Q: What does r2SCAN+SOC give for Cd1 Ge1 K2 Te4 (I-4)?
A: The effective mass of electrons is 2.40 m_e.